Crystal & Space group & Functional & Conventional cell volume (28 atoms) [Å³] \\
\hline
calcium gallate & Cmcm, orthorhombic & DFT (r2SCAN) & 289.8 \\